First-principles data

1. NaAmO2 [I4_1/amd]: r2SCAN absorptive part of the interband relative permittivity at 3 eV 0.65, absorptive part of the interband relative permittivity at 5 eV 1.5
2. PdPtCuIn [Pmmm]: r2SCAN absorptive part of the interband relative permittivity at 0.5 eV 63, absorptive part of the interband relative permittivity at 0.75 eV 77, absorptive part of the interband relative permittivity at 1 eV 37, absorptive part of the interband relative permittivity at 1.25 eV 25, absorptive part of the interband relative permittivity at 1.5 eV 23, absorptive part of the interband relative permittivity at 2 eV 17
3. Pd6Sb2P [P-62m]: r2SCAN absorptive part of the interband relative permittivity at 0.5 eV 77, absorptive part of the interband relative permittivity at 0.75 eV 26, absorptive part of the interband relative permittivity at 1 eV 18, absorptive part of the interband relative permittivity at 1.25 eV 20, absorptive part of the interband relative permittivity at 1.5 eV 24, absorptive part of the interband relative permittivity at 2 eV 21
4. FePd4Ag [Pmmm]: r2SCAN absorptive part of the interband relative permittivity at 3 eV 11, absorptive part of the interband relative permittivity at 5 eV 5.1